First-principles data

| formula | symmetry | functional | calculated smallest vertical gap relative to the band gap Eg, both from DD-RSH-CAM [eV] |
|---|---|---|---|
| monoclinic ordered Ge0.75Si0.25S2 | No. 9 | DD-RSH-CAM with spin-orbit coupling | 0.01 |